Simulation summary

With G₀W₀@r²SCAN, we obtain for calcite-type iron(III) borate [R-3c, #167] (start: r²SCAN) a G0W0 quasiparticle band gap (r2SCAN starting point) of 3.26 eV, a minimum direct quasiparticle gap within a single spin channel (G_0W_0, r²SCAN starting point) of 3.27 eV, a CBM exchange splitting ΔEex (G₀W₀/r²SCAN) of 0.00 eV and a VBM spin splitting from G0W0 with an r2SCAN starting point of 0.00 eV.
Calculations on MnB2O4 [I-4] (start: r²SCAN) with G₀W₀@r²SCAN yield a G0W0 quasiparticle band gap (r2SCAN starting point) of 6.84 eV, a minimum direct quasiparticle gap within a single spin channel (G_0W_0, r²SCAN starting point) of 7.09 eV, a CBM exchange splitting ΔEex (G₀W₀/r²SCAN) of 0.00 eV and a VBM spin splitting from G0W0 with an r2SCAN starting point of 0.00 eV.
With G₀W₀@r²SCAN, we obtain for CoMnO3 [R-3] (start: r²SCAN) a G0W0 quasiparticle band gap (r2SCAN starting point) of 0.99 eV, a minimum direct quasiparticle gap within a single spin channel (G_0W_0, r²SCAN starting point) of 1.02 eV, a CBM exchange splitting ΔEex (G₀W₀/r²SCAN) of 0.32 eV and a VBM spin splitting from G0W0 with an r2SCAN starting point of 1.09 eV.
Calculations on α-ferric fluoride (start: r²SCAN) with G₀W₀@r²SCAN yield a G0W0 quasiparticle band gap (r2SCAN starting point) of 5.55 eV, a minimum direct quasiparticle gap within a single spin channel (G_0W_0, r²SCAN starting point) of 5.55 eV, a CBM exchange splitting ΔEex (G₀W₀/r²SCAN) of 0.00 eV and a VBM spin splitting from G0W0 with an r2SCAN starting point of 0.00 eV.
Calculations on tetragonal CsFeO2 [I-42d, #122] (start: r²SCAN) with G₀W₀@r²SCAN yield a G0W0 quasiparticle band gap (r2SCAN starting point) of 4.20 eV, a minimum direct quasiparticle gap within a single spin channel (G_0W_0, r²SCAN starting point) of 4.23 eV, a CBM exchange splitting ΔEex (G₀W₀/r²SCAN) of 0.00 eV and a VBM spin splitting from G0W0 with an r2SCAN starting point of 0.00 eV.